First-principles data

Formula  Space group  Functional  Result
LaLi2S4Sb  C2, No. 5  r2SCAN  unit-cell volume (Z = 2) 360.2 Å³
HfS4Sn  P-3m1, No. 164  rev-vdW-DF2  volume of the unit cell 134.9 Å³; number of formula units Z 1
IrKSe2  R-3m, No. 166  PBEsol  conventional cell volume (hexagonal axes, 12 atoms) 267.6 Å³
N3Sn2Y  I4/mmm, No. 139  r2SCAN  unit-cell volume (12 atoms) 173.4 Å³
TiNiGe  P-6m2  LDA  cell volume V 39.18 Å³; number of formula units Z 1
Al6PAs3Sb2  P3m1  r2SCAN  unit cell volume 294.5 Å³; number of formula units Z 1; volume per atom 24.54 Å³
Sn2SeS3  R-3m  mBEEF  conventional cell volume (hexagonal axes) 897.1 Å³; number of formula units Z 6
eta-Ni3Ti  -  PBE  conventional cell volume 188.2 Å³; number of atoms in the cell 16
CaK2S4Ti  P2/m, No. 10  vdW-DF2  volume of the conventional unit cell (8 atoms) 201.1 Å³
Cu3MnO4  Fmmm, No. 69  r2SCAN  volume of the conventional unit cell 353.8 Å³; number of atoms in the cell 32
Hf3O8Sn  P2/c, No. 13  r2SCAN  unit-cell volume (Z = 2) 291.6 Å³; volume per atom 12.15 Å³
PdSnY  F-43m, No. 216  r2SCAN  unit cell volume (Z = 4) 289.3 Å³
KPt4Ge12  Im-3  r2SCAN  volume of the conventional unit cell (34 atoms) 657.6 Å³
BiCu2Sn  Pmmn  PBE  cell volume (8 atoms) 173.9 Å³
CdHgS2  Pmn21, No. 31  SevenNet-0 (machine-learned potential)  volume of the unit cell 214.0 Å³; number of formula units Z 2
MoNb3Se8  P63/mmc, No. 194  r2SCAN+rVV10  cell volume 515.8 Å³; number of formula units Z 2
K2H4PN  Pm  r2SCAN  unit cell volume (Z = 1) 144.6 Å³
GeSc2Se4  R3m  r2SCAN+rVV10  cell volume (hexagonal axes) 514.8 Å³; number of formula units Z 3; volume per atom 24.51 Å³
TaNb3Ru2  Amm2  vdW-DF3-opt2  conventional cell volume 196.7 Å³; number of formula units Z 2
Sc3AlN4  P-6m2  PBEsol  conventional cell volume 99.47 Å³; number of formula units Z 1
CaCd4In  P6/mmm, No. 191  r2SCAN  unit cell volume (Z = 1) 145.1 Å³
Ge3N8Si3  R3, No. 146  PBE  volume of the unit cell (hexagonal axes) 452.1 Å³; number of formula units Z 3
FePd3  I4/mmm, No. 139  PBEsol  cell volume V 111.9 Å³; number of atoms in the cell 8
Mo2P2Sb3  C2/m, No. 12  r2SCAN+rVV10  unit cell volume (14 atoms) 298.1 Å³; volume per atom 21.29 Å³